GGA-PBEsol predicts that SiGe (P-4m2) (+1.5% biaxial strain in the (100) plane) has a median energy of the optical transitions of 3.387 eV, an energy relative to the unstrained cell of 5.412 meV/atom and a mean in-plane stress, positive in tension of 2.660 GPa.

GAM predicts that PbNb2O6 (Pmma) has a median energy of the optical transitions of 4.889 eV.

GGA-PBEsol predicts that InAl$_5$As$_4$P$_2$ (P3m1, trigonal) has a median energy of the optical transitions of 4.231 eV.

r2SCAN+D3(BJ) gives Kr (Fm-3m) (at 2 GPa) a median energy of the optical transitions of 13.36 eV.

optPBE-vdW gives elemental silicon a median energy of the optical transitions of 3.810 eV and an energy relative to the P43212 structure of -190.1 meV/atom.

r2SCAN+D4 gives Hg$_4$Se$_3$S (Cm, monoclinic) a median energy of the optical transitions of 4.363 eV.

r²SCAN gives Pb3CdSe4 (I4/mmm) a median energy of the optical transitions of 2.937 eV.

r²SCAN gives CsTlSe (P4/nmm) a median energy of the optical transitions of 4.018 eV.

r²SCAN gives LaLuK2F8 (P4/mmm) (1 + 1 superlattice) a median energy of the optical transitions of 13.46 eV.